Computed values

| formula | space group | method | remark | result |
|---|---|---|---|---|
| Fe2MnPd | Cmmm | PET-OMat-S (machine-learned potential) | not the ground state | cell volume (Z = 2) 102.1 Å³ |
| ScHf3Sb2 | P-4m2 | PET-OMat-S (machine-learned potential) | - | cell volume 134.6 Å³; number of formula units Z 1 |
| ZrNiAl | P63/mmc | PET-OMat-S (machine-learned potential) | - | cell volume (Z = 2) 95.45 Å³ |
| InHf3 | Fmmm | HISS | - | cell volume 352.4 Å³; number of atoms in the cell 16 |
| GaInCu2O4 | P-3m1 | MACE-MPA-0+D3(BJ) (machine-learned potential) | - | cell volume 101.1 Å³; number of formula units Z 1 |
| alpha-aluminium | - | MS2 | - | cell volume 64.60 Å³; number of atoms in the cell 4 |
| SnCoCu2 | Fm-3m | r2SCAN | doubtful: the run may have ended in a false, metastable or unconverged electronic or spin state | cell volume (Z = 4) 218.5 Å³ |
| TcMo2VU8 | Pmmm | LDA | - | cell volume (12 atoms) 203.0 Å³; volume per atom 16.92 Å³ |
| Hf2TiN2 | Pnma | r2SCAN | - | cell volume (Z = 4) 259.8 Å³ |
| CdNaPTe4 | I-4 | PBEsol | - | cell volume 508.8 Å³; number of formula units Z 2 |
| InV2Nb | P4/mmm | r2SCAN | - | cell volume 66.02 Å³; number of formula units Z 1; volume per atom 16.50 Å³ |
| K4Sn | Im-3m | r2SCAN+rVV10 | - | cell volume (Z = 2) 586.6 Å³; volume per atom 58.66 Å³ |